When Ni5Si [Cmmm] is calculated with r²SCAN, the total spin moment is 1.87 μB/formula unit.